r²SCAN gives tetragonal Cm$_{2}$PoO$_{2}$ (space group No. 139) a total magnetization of 0.00 μB per formula unit. r²SCAN+rVV10 predicts that tetragonal CmOAt (space group No. 129) has a total magnetization of 0.00 μB per formula unit.